Calculated properties

formula; symmetry; theory; remark; net magnetic moment μ [μ_B/atom]
ZnSi2P3; Imm2; DFT (r2SCAN); -; 0.00
Li2Cu; I4/mmm; DFT (r2SCAN); -; 0.00
Mo₂OsB₂ (molybdenum osmium boride); Pnnm, orthorhombic; r2SCAN+rVV10; -; 0.00
Li₂CoZrO₄ (lithium cobalt zirconium oxide); I-4m2, tetragonal; DFT (r2SCAN); -; 0.00
Rb₂PbBr₂Cl₄; I4/mmm, tetragonal; r2SCAN+rVV10; -; 0.00
Rb-In-Bi compound RbIn₄Bi₃; P4/mmm, tetragonal; r2SCAN+rVV10; -; 0.00
RhIr₃S₆ (rhodium iridium sulfide); R3, rhombohedral; DFT (r2SCAN); -; 0.00
Ag₂Si₂O₅; Ccc2, orthorhombic; DFT (r2SCAN); -; 0.00
BiO2; Pna21; DFT (r2SCAN); -; 0.00
Sc2FeAlSi; Pmc21; DFT (r2SCAN); -; 0.26
Tm₂MgO₄ (thulium magnesium oxide); Fd-3m, cubic; DFT (r2SCAN); 4f moments left out; 0.00
Ni₂GeTe; P3m1, trigonal; DFT (r2SCAN); -; 0.00
Sr₂AuAs (strontium gold arsenide); Fm-3m, cubic; DFT (r2SCAN); -; 0.00
Y-Rh-Ga compound Y₂Rh₃Ga; R-3m, rhombohedral; DFT (r2SCAN); -; 0.00
Mn3SiO5; C2/m; r2SCAN+U; -; 0.00
Ir-Al compound IrAl₂; P6₄22, hexagonal; DFT (PBE); -; 0.00
rock-salt TiC; Fm-3m; r2SCAN+rVV10; -; 0.00
SrCaMnP₂ (strontium calcium manganese phosphide); Cc, monoclinic; DFT (r2SCAN); -; 0.00
YInO3; R-3; DFT (r2SCAN); -; 0.00
V-Al compound V₃Al; P4/mmm, tetragonal; DFT (r2SCAN); -; 0.00
RbCrCl₂ (rubidium chromium chloride); P4/mmm, tetragonal; r2SCAN+U; -; 0.00
NiAs-type IrSn; P6₃/mmc, hexagonal; DFT (PBE); -; 0.00
CaIr₂Ge₂ (calcium iridium germanide); I4/mmm, tetragonal; DFT (r2SCAN); -; 0.00
Li3H2F; Cmc21; DFT (r2SCAN); -; 0.00
InSn₂Br₅ (indium tin bromide); I4/mcm, tetragonal; r2SCAN+rVV10; -; 0.00
HfTa₂C₂ (hafnium tantalum carbide); R-3m, rhombohedral; DFT (r2SCAN); -; 0.00
Ga₂GeSe; I-42d, tetragonal; DFT (r2SCAN); -; 0.00
Lu₂Fe₂₄C (lutetium iron carbide); P4/mmm, tetragonal; DFT (r2SCAN); -; 2.23
TiMnFe₄Si₂ (titanium manganese iron silicide); P4/mmm, tetragonal; DFT (r2SCAN); -; 0.00
Hg2O; C2/c; DFT (r2SCAN); -; 0.00
lanthanum hafnate pyrochlore; -; r2SCAN+rVV10; -; 0.00
Zr-Cu-Ga compound ZrCuGa; P6₃/mmc, hexagonal; DFT (r2SCAN); -; 0.00